Computed values

At the r2SCAN+U level, tetragonal cobalt iron aluminum oxide CoFeAlO4 (P4_122) shows a conduction-band density-of-states effective mass of 5.5 m0, a 300 K effective density of conduction-band states NC of 3.2e+20 cm^-3, a separation between the lowest conduction band and the next one of the same spin of 0.07 eV, an energy separation to the opposite-spin conduction band minimum of 1.69 eV, a hole mass of 2.4 m0 and a hole density-of-states effective mass of 2.9 m0.
At the r2SCAN level, monoclinic Sr(BrO3)2·H2O (C2/c) shows a conduction-band density-of-states effective mass of 3.2 m0, a 300 K effective density of conduction-band states NC of 1.4e+20 cm^-3, a gap to the next-higher conduction band of 0.22 eV, a hole mass of 8.2 m0, a hole density-of-states effective mass of 12 m0 and a hole effective density of states (Nv) at 300 K of 1e+21 cm^-3.
According to r2SCAN+rVV10, triclinic HgIn2Te2Se2 (P1) has a conduction-band density-of-states effective mass of 0.11 m0, a 300 K effective density of conduction-band states NC of 9.3e+17 cm^-3, a gap to the next-higher conduction band of 1.25 eV, a hole mass of 0.47 m0, a hole density-of-states effective mass of 0.85 m0 and a hole effective density of states (Nv) at 300 K of 2e+19 cm^-3.
At the r2SCAN level, LiPaAsN (P4/nmm) shows a conduction-band density-of-states effective mass of 1.5 m0, a 300 K effective density of conduction-band states NC of 4.6e+19 cm^-3, a gap to the next-higher conduction band of 0.21 eV, a hole mass of 0.32 m0, a hole density-of-states effective mass of 0.61 m0 and a hole effective density of states (Nv) at 300 K of 1.2e+19 cm^-3.